When C16H8Fe3N2O8S2 in P-1 is calculated with r2SCAN+rVV10, the net magnetic moment is 0.0 μB/atom.
We ran r2SCAN on Sc2InN2 in I4/mmm and found that its net magnetic moment is 0.0 μB/atom.